DFT results

In the lab, Mn(N2H5)2(SO4)2 (P-1) shows a Néel temperature of 2.09 K (powder, heat capacity) and a Curie-Weiss temperature of -5.5 K (powder, magnetic susceptibility). r2SCAN+U+rVV10 predicts that Mn(N₂H₅)₂(SO₄)₂ (manganese hydrazinium sulfate) (space group P1̄, No. 2) has an AFM–PM transition temperature T_N of 2.2 K, a mean-field critical temperature of 8.5 K, an asymptotic Curie temperature of -8.5 K, a spin-wave bandwidth of 0.88 meV, a maximum spin-wave velocity of 0.71 km s⁻¹ and a lowest magnon velocity of 0.09 km s⁻¹.

r2SCAN+rVV10 gives Cs2TcI5Cl (space group I4mm) an AFM–PM transition temperature T_N of 11 K, a mean-field critical temperature of 28 K, an asymptotic Curie temperature of -58 K, a spin-wave bandwidth of 7.4 meV and a maximum spin-wave velocity of 6.3 km s⁻¹.

r²SCAN gives Mo₂O₉Sr₃Ti (space group C2, No. 5) an AFM–PM transition temperature T_N of 369 K, a mean-field critical temperature of 572 K, an asymptotic Curie temperature of -458 K, a spin-wave bandwidth of 254 meV, a maximum spin-wave velocity of 100 km s⁻¹ and a lowest magnon velocity of 48 km s⁻¹.

r2SCAN+rVV10 gives C₁₄H₁₂F₂MnO₆ (space group P2₁/c, No. 14) an AFM–PM transition temperature T_N of 7.8 K, a mean-field critical temperature of 20 K, an asymptotic Curie temperature of -23 K, a spin-wave bandwidth of 2.2 meV and a maximum spin-wave velocity of 1.2 km s⁻¹.

r²SCAN predicts that Ni₂O₇Sn₂Sr (space group I4/mmm, No. 139) has an AFM–PM transition temperature T_N of 147 K, a mean-field critical temperature of 334 K, an asymptotic Curie temperature of -298 K and a maximum spin-wave velocity of 42 km s⁻¹.

r2SCAN+U gives C₂Fe₂Li₅O₁₄P₂ (space group P1, No. 1) an AFM–PM transition temperature T_N of 8.6 K, a mean-field critical temperature of 33 K and an asymptotic Curie temperature of -25 K.

r2SCAN+rVV10 predicts that GdIS (space group Pmmn, No. 59) has an AFM–PM transition temperature T_N of 2.9 K, a mean-field critical temperature of 8.0 K, an asymptotic Curie temperature of -18 K, a spin-wave bandwidth of 0.95 meV and a maximum spin-wave velocity of 0.53 km s⁻¹.

r2SCAN+U gives F₆PdV (space group P1̄, No. 2) an AFM–PM transition temperature T_N of 88 K, a mean-field critical temperature of 140 K, an asymptotic Curie temperature of -165 K, a spin-wave bandwidth of 82 meV, a maximum spin-wave velocity of 17 km s⁻¹ and a lowest magnon velocity of 7.5 km s⁻¹.

r²SCAN predicts that Rb2KCrH6 (space group Fm-3m) has an AFM–PM transition temperature T_N of 0.71 K, a mean-field critical temperature of 1.8 K, an asymptotic Curie temperature of -7.5 K and a spin-wave bandwidth of 0.80 meV.

r²SCAN predicts that Cl₈FTc₂ (space group C2/m, No. 12) has an AFM–PM transition temperature T_N of 105 K, a mean-field critical temperature of 165 K, an asymptotic Curie temperature of 101 K, a spin-wave bandwidth of 52 meV and a maximum spin-wave velocity of 7.8 km s⁻¹.

r²SCAN predicts that Ba₂O₅Re (space group Pnma, No. 62) has an AFM–PM transition temperature T_N of 38 K, a mean-field critical temperature of 226 K, an asymptotic Curie temperature of -218 K, a spin-wave bandwidth of 169 meV, a maximum spin-wave velocity of 72 km s⁻¹ and a lowest magnon velocity of 12 km s⁻¹.

r²SCAN gives Ag2Cr3SbS8 (space group R-3m) an AFM–PM transition temperature T_N of 154 K, a mean-field critical temperature of 231 K, an asymptotic Curie temperature of 116 K, a spin-wave bandwidth of 60 meV, a maximum spin-wave velocity of 9.4 km s⁻¹ and a lowest magnon velocity of 6.3 km s⁻¹.